First-principles data

Q: What does r2SCAN+rVV10 give for Sr3Ag2Sn3 in #63?
A: The volume of the conventional unit cell is 917.4 Å³, the number of atoms in the cell is 32 and the volume per atom is 28.67 Å³.

Task: estimate the vdW-DF-C09 result for InGa3Sb4 in R3m.
Answer: unit cell volume (hexagonal axes) 737.4 Å³ and number of formula units Z 3

Task: estimate the r2SCAN meta-GGA result for Hf5CN4 in #87.
Answer: cell volume (Z = 2) 235.4 Å³ and volume per atom 11.77 Å³

Task: estimate the r2SCAN meta-GGA result for LaCm3O6 in C2/m.
Answer: conventional cell volume 614.8 Å³ and number of atoms in the cell 40

Q: What does GGA-PBEsol give for Ir2Cu5 in #12?
A: The volume of the unit cell is 171.7 Å³ and the number of formula units Z is 2.

Q: What does r2SCAN meta-GGA give for Bi3MnFe3ThO12 in #146?
A: The unit cell volume (hexagonal axes) is 755.4 Å³ and the number of formula units Z is 3.

Task: estimate the PET-OMat-S (machine-learned potential) result for Rb6BiAs in #123.
Answer: unit cell volume 352.3 Å³, number of atoms in the cell 8 and volume per atom 44.04 Å³

Q: What does SevenNet-l3i5+D3(BJ) (machine-learned potential) give for wurtzite CdTe in P63mc?
A: The unit cell volume (Z = 2) is 139.4 Å³.

Task: estimate the r2SCAN meta-GGA result for Ca2HgGa in #225.
Answer: volume of the conventional unit cell 407.8 Å³, number of atoms in the cell 16 and volume per atom 25.49 Å³

Q: What does GGA-PBEsol give for Si6Sn5Ge in #8?
A: The unit cell volume is 619.7 Å³ and the number of formula units Z is 2.

Task: estimate the r2SCAN+D3(BJ) result for TaPtS2Se2 in #8.
Answer: cell volume 248.5 Å³ and number of formula units Z 2

Q: What does r2SCAN meta-GGA give for PbO2 (plumbic oxide) in #141?
A: The volume of the unit cell (Z = 4) is 192.1 Å³ and the volume per atom is 16.01 Å³.